| formula | space group | theory | plasma energy ħω_p [eV] | v_F,rms [×10⁵ m/s] | ρλ [×10⁻¹⁶ Ω m²] | minimum plasma energy ħω_p [eV] | largest principal plasma frequency [eV] | resistivity–mean free path product along the best axis [×10⁻¹⁶ Ω m²] |
|---|---|---|---|---|---|---|---|---|
| tetragonal Hf₂MoNi | No. 123 | DFT (r2SCAN) | 4.87 | 4.48 | 9.96 | 4.29 | 5.14 | 8.48 |